r2SCAN+U run on cesium lithium iron fluoride Cs5LiFe2F12 (R-3m) finished: minimum iron–fluorine bond distance d_min = 1.92 Å, minimum lithium–fluorine bond distance d_min = 2.03 Å, minimum cesium–fluorine bond distance d_min = 2.90 Å
r2SCAN meta-GGA run on PtZn2 (Cmcm) finished: minimum platinum–zinc bond distance d_min = 2.65 Å, d_NN(Zn–Zn) = 2.65 Å
r2SCAN meta-GGA run on V2DyK2RbO8 (P-3m1) finished: minimum vanadium–oxygen bond distance d_min = 1.65 Å, minimum dysprosium–oxygen bond distance d_min = 2.24 Å, minimum potassium–oxygen bond distance d_min = 2.59 Å, minimum rubidium–oxygen bond distance d_min = 3.07 Å
r2SCAN meta-GGA run on Ni2ScGe2Si (I4/mmm) finished: minimum nickel–silicon bond distance d_min = 2.22 Å, minimum nickel–germanium bond distance d_min = 2.29 Å, minimum scandium–silicon bond distance d_min = 2.94 Å
r2SCAN meta-GGA run on Ta6Nb (R-3) finished: d_NN(Ta–Ta) = 2.85 Å, minimum tantalum–niobium bond distance d_min = 2.86 Å
r2SCAN+rVV10 run on cerium scandium antimonide CeScSb (I4/mmm) finished: minimum scandium–antimony bond distance d_min = 3.05 Å, minimum cerium–antimony bond distance d_min = 3.28 Å
r2SCAN meta-GGA run on rhodium platinum boride Rh3Pt3B2 (Cmcm) finished: minimum rhodium–boron bond distance d_min = 2.08 Å, minimum platinum–boron bond distance d_min = 2.11 Å
r2SCAN meta-GGA run on BaSn4P6O24 (R-3) finished: minimum phosphorus–oxygen bond distance d_min = 1.52 Å, minimum tin–oxygen bond distance d_min = 2.00 Å, minimum barium–oxygen bond distance d_min = 2.70 Å
r2SCAN meta-GGA run on AuGeTe (P3m1) finished: minimum gold–germanium bond distance d_min = 2.67 Å, minimum gold–tellurium bond distance d_min = 2.88 Å
r2SCAN+U run on lanthanum copper oxide LaCu3O4 (Pm-3n) finished: minimum copper–oxygen bond distance d_min = 2.04 Å, minimum lanthanum–oxygen bond distance d_min = 2.50 Å
r2SCAN meta-GGA run on barium palladium copper antimonide Ba2PdCu3Sb4 (P-4m2) finished: minimum copper–antimony bond distance d_min = 2.66 Å, minimum palladium–antimony bond distance d_min = 2.72 Å, minimum barium–palladium bond distance d_min = 3.50 Å
r2SCAN meta-GGA run on YAgZrS4 (Imma) finished: minimum silver–sulfur bond distance d_min = 2.54 Å, minimum zirconium–sulfur bond distance d_min = 2.56 Å, minimum yttrium–sulfur bond distance d_min = 2.71 Å
r2SCAN meta-GGA run on Y3TiFe8 intermetallic (R3m) finished: d_NN(Fe–Fe) = 2.51 Å, minimum titanium–iron bond distance d_min = 2.92 Å, minimum yttrium–iron bond distance d_min = 2.92 Å
r2SCAN+rVV10 run on HgTl2SiS4 (I-42m) finished: minimum silicon–sulfur bond distance d_min = 2.15 Å, minimum mercury–sulfur bond distance d_min = 2.60 Å, minimum thallium–sulfur bond distance d_min = 3.19 Å
r2SCAN+rVV10 run on barium copper silver antimonide Ba2Cu3AgSb4 (P-4m2) finished: minimum copper–antimony bond distance d_min = 2.62 Å, minimum silver–antimony bond distance d_min = 2.78 Å, minimum barium–copper bond distance d_min = 3.54 Å
r2SCAN meta-GGA run on Ce2AcPt4 intermetallic (Immm) finished: d_NN(Pt–Pt) = 2.71 Å, minimum cerium–platinum bond distance d_min = 2.97 Å, minimum actinium–platinum bond distance d_min = 3.23 Å
r2SCAN+rVV10 run on cesium neodymium terbium telluride Cs3Nd2TbTe6 (C2/m) finished: minimum terbium–tellurium bond distance d_min = 3.12 Å, minimum neodymium–tellurium bond distance d_min = 3.19 Å, minimum cesium–tellurium bond distance d_min = 3.77 Å
r2SCAN meta-GGA run on ZnSr3ON2 (P4/mmm) finished: minimum zinc–nitrogen bond distance d_min = 1.82 Å, minimum strontium–oxygen bond distance d_min = 2.45 Å, minimum strontium–nitrogen bond distance d_min = 2.63 Å
r2SCAN meta-GGA run on neodymium palladium arsenide NdPd2As2 (I4/mmm) finished: d_NN(As–As) = 2.49 Å, minimum palladium–arsenic bond distance d_min = 2.54 Å, minimum neodymium–arsenic bond distance d_min = 3.27 Å
r2SCAN meta-GGA run on MnFeIrSi (F-43m) finished: minimum iron–silicon bond distance d_min = 2.52 Å, minimum manganese–iron bond distance d_min = 2.52 Å, minimum manganese–iridium bond distance d_min = 2.52 Å
r2SCAN+rVV10 run on ZnRb2GeSe4 (I-42m) finished: minimum germanium–selenium bond distance d_min = 2.38 Å, minimum zinc–selenium bond distance d_min = 2.50 Å, d_NN(Rb–Rb) = 3.29 Å
r2SCAN meta-GGA run on LaPtGeO (P4/nmm) finished: minimum lanthanum–oxygen bond distance d_min = 2.41 Å, minimum platinum–germanium bond distance d_min = 2.49 Å
r2SCAN meta-GGA run on NbPdCu intermetallic (P-6m2) finished: minimum palladium–copper bond distance d_min = 2.51 Å, d_NN(Nb–Nb) = 2.69 Å
r2SCAN+rVV10 run on Rb2ZnU3S8 (R3m) finished: minimum zinc–sulfur bond distance d_min = 2.31 Å, minimum uranium–sulfur bond distance d_min = 2.63 Å, minimum rubidium–sulfur bond distance d_min = 3.18 Å
r2SCAN+U run on cobalt iridium oxide CoIrO4 (Cmmm) finished: minimum iridium–oxygen bond distance d_min = 1.85 Å, minimum cobalt–oxygen bond distance d_min = 1.99 Å
r2SCAN meta-GGA run on YMn6In6 intermetallic (Imm2) finished: d_NN(Mn–Mn) = 2.72 Å, minimum manganese–indium bond distance d_min = 2.82 Å, minimum yttrium–indium bond distance d_min = 3.19 Å
r2SCAN meta-GGA run on Pa2NHSe2 (Ibam) finished: minimum protactinium–nitrogen bond distance d_min = 2.30 Å, minimum protactinium–hydrogen bond distance d_min = 2.45 Å, minimum protactinium–selenium bond distance d_min = 2.96 Å
r2SCAN meta-GGA run on LaPd3Au9 intermetallic (C2/m) finished: minimum palladium–gold bond distance d_min = 2.70 Å, d_NN(Au–Au) = 2.73 Å, minimum lanthanum–gold bond distance d_min = 3.17 Å
r2SCAN meta-GGA run on Ac2CN2Se2 (C2/m) finished: minimum carbon–nitrogen bond distance d_min = 1.23 Å, minimum actinium–nitrogen bond distance d_min = 2.78 Å, minimum actinium–selenium bond distance d_min = 3.09 Å
r2SCAN+rVV10 run on C5H7ClN2NiO4 (Pna2_1) finished: minimum oxygen–hydrogen bond distance d_min = 0.97 Å, minimum carbon–hydrogen bond distance d_min = 1.08 Å, minimum carbon–oxygen bond distance d_min = 1.25 Å, minimum carbon–nitrogen bond distance d_min = 1.33 Å, minimum nickel–nitrogen bond distance d_min = 2.01 Å, minimum hydrogen–chlorine bond distance d_min = 2.17 Å
r2SCAN+U+rVV10 run on rubidium lithium manganese chloride RbLiMn2Cl6 (C2/c) finished: minimum lithium–chlorine bond distance d_min = 2.32 Å, minimum manganese–chlorine bond distance d_min = 2.34 Å, minimum rubidium–chlorine bond distance d_min = 3.16 Å
r2SCAN+U run on lutetium tungsten oxide LuWO4 (I4_1/a) finished: minimum tungsten–oxygen bond distance d_min = 1.87 Å, minimum lutetium–oxygen bond distance d_min = 2.25 Å